When kagome Fe<sub>3</sub>Sn<sub>2</sub> (space group R-3m) is calculated with revPBE+D3, the conventional cell volume (hexagonal axes, 30 atoms) is 462.9 Å³.
When GeSi4C5 (space group Cm) is calculated with GFN1-xTB (tight binding), the conventional cell volume is 230.5 Å³, the number of atoms in the cell is 20 and the volume per atom is 11.53 Å³.
When C6H9N3O2 (space group P21) is calculated with r²SCAN+D3(BJ), the conventional cell volume (Z = 2) is 336.7 Å³ and the volume per atom is 8.417 Å³.
We ran DFT-LDA on Pb<sub>2</sub>GeSe<sub>3</sub> (space group P-3m1) and found that its conventional cell volume (6 atoms) is 149.7 Å³ and its volume per atom is 24.95 Å³.
We ran WC on K4ZnP2 (space group C2221) and found that its conventional cell volume (28 atoms) is 857.5 Å³.
When MgLa<sub>2</sub> (space group Cmcm) is calculated with r²SCAN, the conventional cell volume (12 atoms) is 407.4 Å³.
When BiIn<sub>2</sub>SbO<sub>8</sub> (space group Cmmm) is calculated with r²SCAN, the conventional cell volume is 307.4 Å³ and the number of formula units Z is 2.
When C<sub>3</sub>H<sub>9</sub>ClSi (space group P2<sub>1</sub>/m) is calculated with HSE06+D3, the conventional cell volume is 313.1 Å³ and the number of formula units Z is 2.